Calculated properties

| formula | symmetry | functional | remark | magnetic moment [μB/formula unit] |
|---|---|---|---|---|
| Cs₂Se | Fdd2, No. 43 | r²SCAN+rVV10 | - | 0.00 |
| CeTlPb | P63/mmc | DFT-PBE | - | 0.00 |
| BeAlON | Pca2₁, No. 29 | DFT-r2SCAN | - | 0.00 |
| Cs2Na3GdO4 | Ibam | DFT-r2SCAN | the magnetic order is undecided | 7.0 |
| FeCuSe₃ | R3̄, No. 148 | DFT-HSE06 | - | 0.00 |
| U3Zr2C5 | C2/m | DFT-r2SCAN | - | 0.00 |
| Li₅Pt₂ | Ibam, No. 72 | r²SCAN+rVV10 | - | 0.00 |
| MnCdV2O7 | C2 | DFT-PBE | other calculations of this phase find no net moment | 5.00 |
| Ti₂Fe₂IrPdAl₂ | P4̄m2, No. 115 | DFT-r2SCAN | - | 0.00 |
| Cu₄MnTe₄ | I4̄2m, No. 121 | PBEsol+SOC | - | 3.18 |
| Fe₂Co₂Al | R3̄m, No. 166 | DFT-r2SCAN | - | 8.19 |
| Hf₁₄Sn | R3̄, No. 148 | DFT-r2SCAN | - | 0.00 |
| Hf₂ZrPb | Cmcm, No. 63 | DFT-r2SCAN | - | 0.00 |
| NiAs2O6 | P-31m | LDA+U | other calculations of this phase find no net moment | 2.00 |
| Os3Rh | Pm-3m | DFT-PBE | - | 0.00 |
| beta-NaFeO2-type LiInS₂ | - | r²SCAN+rVV10 | - | 0.00 |
| FePt₃Cd₂ | P4/mmm, No. 123 | WC | another spin order may be lower | 3.59 |
| MgFeGa | I4mm | rMGGAC | not the ground state | 2.07 |
| Tl₃Hf₂Zr₄N₄ | P6̄m2, No. 187 | DFT-r2SCAN | - | 0.00 |
| CsFeSbBr₆ | P1̄, No. 2 | r²SCAN+rVV10 | the magnetic order is undecided | 4.00 |
| LaCuZn | Pnma, No. 62 | DFT-PBE | - | 0.00 |
| Ag₃FeCl₆ | C2/m, No. 12 | r²SCAN+rVV10 | - | 0.00 |
| NpAu₂Sn₂ | I4/mmm, No. 139 | PBEsol+SOC | not the ground state | 3.85 |
| Y₄Al₃Si | Imm2, No. 44 | DFT-r2SCAN | the magnetic order is undecided | 0.00 |